Simulation summary

tetragonal HfTiNbN3 [I4mm] / RPBE (remark: doubtful: it includes the strain energy of another functional's geometry) / ΔH_f: -1.5 eV per atom